Calculated properties

Nb₂S (P4/nmm), uniaxially strained by +1% along [110] by HSE06+D3(BJ) -> wavenumber of the lowest-lying optical phonon at the Brillouin zone centre (negative if imaginary) 36.03 cm^-1
Fr2NaFeCl6 (Fm-3m) by GGA-PBEsol -> wavenumber of the lowest-lying optical phonon at the Brillouin zone centre (negative if imaginary) 40.53 cm^-1